When BaPtAu3 intermetallic (P6_3/mmc, hexagonal) is calculated with DFT (r2SCAN), the resistivity × MFP, worst axis is 32.5 ×10⁻¹⁶ Ω m². We ran DFT (r2SCAN) on Ba2MgAu3Sn4 intermetallic (P-4m2, tetragonal) and found that its plasma frequency is 4.15 eV, its r.m.s. Fermi speed is 7.14 ×10⁵ m/s, its electrical resistivity times electron MFP is 21.3 ×10⁻¹⁶ Ω m², its ωp,min is 2.91 eV, its maximum plasma frequency is 4.65 eV and its resistivity–mean free path product along the best axis is 16.9 ×10⁻¹⁶ Ω m². We ran hybrid DFT (HSE06) on Zr2O (zirconium oxide) (P-3m1, trigonal) and found that its lowest ω_opt(Γ) (< 0 if imaginary) is 122.9 cm^-1. We ran HSE06+D3 on a 2D form of InSbSTe2 (Pm, monoclinic) (2-layer-thick film) and found that its cleavage energy Ecl is 0.21 J m-2.